SrNi2Ge in P63/mmc
functional: r2SCAN
field gradient Vzz (Sr): -9.36 ×10²¹ V/m²
field gradient's asymmetry (Sr): 0.00
quadrupole coupling size (Sr): 69.0 MHz
highest NQR line (Sr): 11.5 MHz
field gradient Vzz (Ni): 3.71 ×10²¹ V/m²
field gradient's asymmetry (Ni): 0.00

Co1 O6 Os1 Pb1 in #149
functional: r²SCAN+U
elastic constant (C11): 245 GPa
elastic constant (C12): 114 GPa
elastic constant (C13): 55.1 GPa
elastic constant (C33): 93.4 GPa
elastic constant (C44): 44.5 GPa
elastic constant (C15): -15.5 GPa

B2 Ni1 W2 in #71
functional: HSE06 + SOC
undoped conductivity over relaxation time (300 K): 40 ×10¹⁸ per Ω m s
undoped conductivity over relaxation time (600 K): 54 ×10¹⁸ per Ω m s
undoped conductivity over relaxation time (900 K): 72 ×10¹⁸ per Ω m s

yttrium triiodide (YI3) in #148
functional: r²SCAN+rVV10
bulk over shear modulus: 1.62
longitudinal sound speed: 2.18 km/s
transverse sound speed: 1.27 km/s
mean sound speed: 1.41 km/s
Debye temperature: 120 K
minimum lattice thermal conductivity: 0.22 W/(m K)

Pb3 Se2 Te4 Zn3 in #1
functional: LDA
remark: doubtful
mean electron mass: 0.27 m_e

At4 Cd1 Hg1 in #115
functional: HSE06
calculated least direct gap: 1.48 eV
calculated band gap with spin-orbit coupling: 0.56 eV
calculated least direct gap with spin-orbit coupling: 0.56 eV

Br3 Cl1 Cs2 Hg1 in #71, +0.5% isotropic strain within the (100) plane
functional: PBEsol
calculated smallest direct gap: 2.132 eV

In5GaP4Sb2 in C222, neutral Sb-on-P antisite, 24-atom cell
functional: r2SCAN
calculated widest gap near the Fermi level: 0.387 eV
calculated gap between filled and empty levels: 0.387 eV